[r²SCAN+rVV10] Pb15TiO17 in Pmm2, #25: K0 = 39 GPa
[DFT-r2SCAN] RuNb3S6 in P6322, #182: ⟨V_Bader⟩(Ru) = 13.9 Å^3, ⟨V_Bader⟩(Nb) = 13.1 Å^3, ⟨V_Bader⟩(S) = 20.0 Å^3
[DFT-PBEsol] praseodymium(III) hydride in C2/m, #12 (remark: 4f moments left out): magnetic moment = 0.00 μ_B/atom
[DFT-r2SCAN] Sr3Cu2O5 in Immm, #71: b-axis hole mass mh,b = 0.37 m_0, mh* along c = 5.5 m_0, a-axis hole mass mh,a = 35 m_0
[DFT-r2SCAN] Ba2Ni3Ga5 in Ibam, #72: number of 5p electrons per barium atom in filled states = 5.9, occupied Ba 5p band center relative to the Fermi level = -13.22 eV, number of 3d electrons per nickel atom in filled states = 8.9, occupied Ni 3d band center relative to the Fermi level = -1.57 eV, number of 4s electrons per gallium atom in filled states = 1.3, occupied Ga 4s band center relative to the Fermi level = -6.10 eV
[DFT-r2SCAN] CaAuGa6 in P4/mmm, #123: K0 = 68 GPa
[r²SCAN-L] 6R-tantalum disulphide, under biaxial strain of -1.5% in the (0001) plane: mean density of states in a window of roughly ±0.2 eV centred on EF = 0.568 states/eV per atom
[r²SCAN+rVV10] C24H28O11S2 in C2, #5: Vzz(S) = 7.13 ×10²¹ V/m², electric field gradient asymmetry η at the sulfur nucleus = 0.06, S quadrupolar coupling magnitude = 12.0 MHz, highest nuclear quadrupole resonance frequency of sulfur = 5.98 MHz